First-principles data

beta-Mn-type Pd$_{3}$Ag$_{2}$S, (111) surface plane, S (out of Pd$_{3}$S) termination above 3 Pd
functional: DFT (r2SCAN)
work function: 5.3 eV

CsBSe$_{3}$ (space group P2$_{1}$/c, no. 14)
functional: r2SCAN+rVV10
electron effective mass m$_{e}$* at 19° from c: 2.2 m_e
effective mass of electrons along the crystallographic b axis: 2.2 m_e
m$_{e}$* at 19° from the (100) plane normal: 5.3 m_e

GaSbSe3 (space group Pnma)
functional: HSE06+D3
theoretical electronic band gap: 1.4 eV

Ga$_{2}$NpF$_{6}$ (gallium neptunium fluoride) (space group P$\bar{3}$m1, no. 164)
functional: r2SCAN+rVV10
average Bader volume of Ga: 24.8 Å^3
average Bader volume of Np: 17.2 Å^3
average Bader volume of F: 17.2 Å^3